Computed values

* Cd3Hg2SeTe4(100) surface (space group Imm2, orthorhombic), slab thickness = 4.6 Å: HSE06 computed energy gap 2.19 eV
* intermetallic Sr2Ni2Zn3 (space group C2/m, monoclinic): r2SCAN ΔHf -0.20 eV per atom
* intermetallic FeNi3Pt4 (space group I4/mmm, tetragonal): r2SCAN average Fe Bader charge 0.94 e, average Ni Bader charge 0.38 e, average Pt Bader charge -0.52 e
* titanium chromium carbide TiCrC (space group R3m, rhombohedral), (11-20) facet, slab thickness = 10.3 Å: HSE06 DOS within ~0.2 eV of EF 0.526 states/eV per atom
* lead tin telluride Pb3SnTe4 (space group P4/mmm, tetragonal): r2SCAN+rVV10 mean atomic volume 33.6 Å³/atom
* thallium lutetium beryllium sulfide TlLuBeS3 (space group Cmcm, orthorhombic): r2SCAN principal EFG component Vzz at the Be site -0.35 ×10²¹ V/m², Be-site field-gradient asymmetry parameter 0.44, abs(CQ) for Be 0.442 MHz, highest-frequency Be NQR line 0.228 MHz
* Rb2PaCl4F2 (space group C2/m, monoclinic): HSE06 largest sphere-integrated Pa moment magnitude 0.76 Bohr magnetons
* lanthanum copper gallium germanide La3CuGa3Ge2 (space group P-62m, hexagonal): r2SCAN N_5d(EF) of La in states/(eV·La atom) 0.66, N_4f(EF) of La in states/(eV·La atom) 0.077, N_3d(EF) of Cu in states/(eV·Cu atom) 0.19, N_4s(EF) of Ga in states/(eV·Ga atom) 0.065, N_4p(EF) of Ga in states/(eV·Ga atom) 0.25, N_4s(EF) of Ge in states/(eV·Ge atom) 0.016
* Bi2Ge3Te6 (space group R-3m, rhombohedral): r2SCAN+rVV10 energy above the hull (EAH) 43 meV atom⁻¹, atomisation energy per atom 3.07 eV per atom, volumetric mass density 7.01 g cm⁻³, heat of formation with spin-orbit effects included -0.091 eV per atom; vs experimental value: density = 7.111 g/cm³ (trigonal, X-ray density), formation enthalpy = -234 kJ/mol
* Cs5KTi2O7 (space group Pc), (110) surface: r2SCAN E_surf 0.34 J/m^2
* thallium tungsten bromide Tl3WBr6 (space group P21/c, monoclinic): r2SCAN+U+rVV10 principal EFG component Vzz at the W site -1.31 ×10²¹ V/m², W-site field-gradient asymmetry parameter 0.60
* FeIn2TeSe3 (space group P1, triclinic): r2SCAN+rVV10 C11 43.2 GPa, C12 27.6 GPa, C13 28.5 GPa, C22 48.5 GPa, C23 26.7 GPa, C33 45.3 GPa